Q: What does DFT (r2SCAN) give for Hf$_{2}$Pd$_{3}$Zn$_{2}$ (C2/m)?
A: The unscreened plasma frequency is 3.38 eV, the √⟨v_F²⟩ is 4.33 ×10⁵ m/s, the λ × ρ$_{0}$ is 20.0 ×10⁻¹⁶ Ω m², the lowest free-carrier plasma energy is 3.15 eV, the maximum Drude plasma frequency is 3.78 eV and the ρ × λ (best axis) is 16.4 ×10⁻¹⁶ Ω m².

Task: estimate the r2SCAN+SOC result for HfNbTa$_{2}$Ge$_{2}$ (Cmcm) (at p = 10 GPa).
Answer: DOS near E$_{F}$ (about ±0.4 eV) 0.385 states/eV per atom

Q: What does DFT (r2SCAN) give for C14 NbCo2 (P63/mmc)?
A: The relative change in magnetic moment per unit volumetric strain, (dM/M)/(dV/V) is 1.51 and the bulk modulus B is 193 GPa.

Q: What does DFT (r2SCAN) give for Y$_{3}$Ni$_{2}$Ge$_{4}$ (C2/m)?
A: The mean imaginary part of the interband dielectric function from 800 to 2500 nm is 28.

Q: What does r2SCAN with HSE06 band edges give for a Li vacancy (V$_\text{Li}$) in Li$_{3}$NbO$_{4}$ (P2/c) (2f site at (0.5, 0.87, 0.25)) (remark: further charges may be stable)?
A: The emission linewidth at 300 K for electron capture by the 0 charge state is 0.81 eV.

Task: estimate the DFT (r2SCAN) result for Fe3RhPd2 (Cmmm).
Answer: absorptive part of the interband relative permittivity at 0.5 eV 34, absorptive part of the interband relative permittivity at 0.75 eV 18, absorptive part of the interband relative permittivity at 1 eV 16, absorptive part of the interband relative permittivity at 1.25 eV 22, absorptive part of the interband relative permittivity at 1.5 eV 28 and absorptive part of the interband relative permittivity at 2 eV 28

Q: What does r2SCAN+rVV10 give for rhombohedral CuGaO$_{2}$(01$\bar{1}$2) covered by bcc Nb(110)?
A: The minimum interfacial distance is 2.04 Å and the interface dipole potential is 0.35 eV.

Q: What does DFT (r2SCAN) give for a (001) slab of matlockite-type NdOCl?
A: The surface energy γ is 0.26 J m⁻².

Q: What does DFT (r2SCAN) give for La$_{2}$CoCuGa (P2$_{1}$/m)?
A: The relative change in magnetic moment per unit volumetric strain, (dM/M)/(dV/V) is 1.18 and the bulk modulus B is 43.0 GPa.

Q: What does r2SCAN+rVV10 give for Sr$_{6}$Sb$_{2}$PS (P2$_{1}$/c)?
A: The Sr 4d partial density of states at the Fermi level per eV per Sr atom is 0.28, the Sb 5s partial density of states at the Fermi level per eV per Sb atom is 0.009, the Sb 5p partial density of states at the Fermi level per eV per Sb atom is 0.075, the P 3p partial density of states at the Fermi level per eV per P atom is 0.030 and the S 3p partial density of states at the Fermi level per eV per S atom is 0.016.

Task: estimate the DFT (r2SCAN) result for MgZnO$_{2}$ (Pmc2$_{1}$).
Answer: dimensionless Fröhlich hole–LO-phonon coupling strength 4.0 and dimensionless Fröhlich coupling strength for conduction electrons 1.1

Task: estimate the DFT (r2SCAN) result for La$_{6}$OsO$_{12}$ (R$\bar{3}$).
Answer: μ_0M_s 0.077 T

Q: What does r2SCAN+SOC give for Sc$_{4}$Ir$_{3}$ (R$\bar{3}$m)?
A: The DOS near E$_{F}$ (about ±0.2 eV) is 0.545 states/eV per atom.

Task: estimate the r2SCAN + spin-orbit coupling result for conduction-band electrons in α-PbF$_{2}$.
Answer: 600 K Seebeck coefficient when doped to 1e+18 carriers per cubic centimeter -692 μV K⁻¹, 600 K Seebeck coefficient when doped to 1e+19 carriers per cubic centimeter -494 μV K⁻¹, 600 K Seebeck coefficient when doped to 1e+20 carriers per cubic centimeter -307 μV K⁻¹ and 600 K Seebeck coefficient when doped to 1e+21 carriers per cubic centimeter -155 μV K⁻¹

Task: estimate the DFT (r2SCAN) result for YSc$_{2}$PtAu$_{2}$In$_{3}$ (Amm2).
Answer: colour parameter L* 78, a* (CIELAB colour) -3, CIELAB b* 8 and C* (CIELAB color) 9

Q: What does MACE-MPA-0 (machine-learned potential) give for Cu$_{2}$CdSiS$_{2}$Se$_{2}$ (C2)?
A: The V/N is 21.4 Å3/atom.

Task: estimate the the Boltzmann equation for a metal (r2SCAN, scaled by Ziman's formula, with PBEsol's spin-orbit correction) result for ScHf$_{4}$N$_{4}$ (I4/m).
Answer: electron-phonon resistivity at 77 K in the Ziman approximation 3.48 micro-ohm cm

Q: What does r2SCAN+rVV10 give for PdIn$_{16}$Nb$_{15}$O$_{48}$ (P1)?
A: The magnetization M is 0.00 Bohr magnetons per atom.

Q: What does HISS give for Ta$_{5}$Cu (Cmmm)?
A: The DOS near E$_{F}$ (about ±0.2 eV) is 0.872 states/eV per atom.

Q: What does r2SCAN+rVV10 give for orthorhombic Ta$_{3}$I$_{7}$(001) covered by cubic PbTe(100)?
A: The work of separation W$_{sep}$ is 0.196 J m⁻², the minimum interfacial distance is 3.34 Å and the interface dipole potential is 0.194 eV.

Q: What does r2SCAN+rVV10 give for the CdPSe$_{3}$/WSeTe vdW heterojunction?
A: The interface binding energy is 15.1 meV/Å², the vertical distance between the layers is 3.76 Å and the interface dipole energy is -0.000678 eV.

Task: estimate the DFT (r2SCAN) result for YRh$_{3}$Si$_{2}$ (Imma).
Answer: mean imaginary part of the interband dielectric function from 800 to 2500 nm 34

Task: estimate the DFT (r2SCAN) result for LaMgCo2Ge2 (P4mm).
Answer: rigidity modulus 39.5 GPa, modulus of elasticity in tension 101 GPa, ν 0.28, mass density 6.36 g/cm3, bulk modulus B 77.3 GPa and universal anisotropy index A^U 0.64

Task: estimate the DFT (r2SCAN) result for RbAgSeTe$_{2}$ (C2/c).
Answer: lowest zone-center optical phonon frequency (negative if imaginary) 24.64 cm⁻¹